Computed values

Crystal, Space group, Case, Functional, Remark, Result, experiment
tetragonal BaMg₃La₂, P4/mmm, "ε_[110] = -1.5%, uniaxial", GGA-PBEsol, -, lowest Γ-point phonon frequency excluding acoustic modes (imaginary reported as negative) 59.60 1/cm, -
LaTe2, C2/m, -0.75% uniaxial strain along [100], GGA-PBEsol, -, lowest Γ-point phonon frequency excluding acoustic modes (imaginary reported as negative) 39.74 1/cm, -
trigonal Li₂HfCl₆, P3̄1m, keeping the Li₂HfBr₆ lattice, LDA, -, lowest Γ-point phonon frequency excluding acoustic modes (imaginary reported as negative) 69.61 1/cm, -
B-Ta₂O₅, -, -1.5% isotropic strain within the (001) plane, GGA-PBEsol, -, lowest Γ-point phonon frequency excluding acoustic modes (imaginary reported as negative) 79.92 1/cm; average electronic part of the relative permittivity 5.647; n∞ (orientational average) 2.376, "unstrained Ta2O5 (phase not stated): electronic permittivity 4.84 (from refractive index squared), refractive index 2.27 (at 488 nm)"
Sr2FeO2Cl2, I4/mmm, -, GGA-PBEsol, -, lowest Γ-point phonon frequency excluding acoustic modes (imaginary reported as negative) 88.89 1/cm, -
rhombohedral Se, R-3, at 4 GPa, r2SCAN+D3(BJ), -, lowest Γ-point phonon frequency excluding acoustic modes (imaginary reported as negative) 92.86 1/cm, -
cubic SrTiO3, Pm-3m, -, GGA-PBEsol, doubtful: two programs disagree under PBEsol, lowest Γ-point phonon frequency excluding acoustic modes (imaginary reported as negative) -74.46 1/cm, -
naquite (FeSi), -, "+3% biaxial strain parallel to (001), zero out-of-plane strain", r²SCAN, -, lowest Γ-point phonon frequency excluding acoustic modes (imaginary reported as negative) 210.8 1/cm, -
monoclinic NaLiCd₂I₆, Cm, -, GGA-PBEsol, -, lowest Γ-point phonon frequency excluding acoustic modes (imaginary reported as negative) 15.09 1/cm; average electronic part of the relative permittivity 4.310; n∞ (orientational average) 2.076, -
cubic Li₆SbO₅I, F4̄3m, -, GGA-PBEsol, -, lowest Γ-point phonon frequency excluding acoustic modes (imaginary reported as negative) 81.70 1/cm; average electronic part of the relative permittivity 3.652; n∞ (orientational average) 1.911; extraordinary minus ordinary refractive index 0.000, -
tetragonal AgGaSe₂, P4₂/m, -, PET-OMAD-S (machine-learned potential), -, lowest Γ-point phonon frequency excluding acoustic modes (imaginary reported as negative) 39.80 1/cm, -
cubic Ba₂Sb, Fm3̄m, -, PET-OMAD-S (machine-learned potential), -, lowest Γ-point phonon frequency excluding acoustic modes (imaginary reported as negative) 83.07 1/cm, -